[PBEsol] rhombohedral Al2O3 (No. 160): volume of the unit cell (hexagonal axes, Z = 3) = 136.5 Å³, volume per atom = 9.103 Å³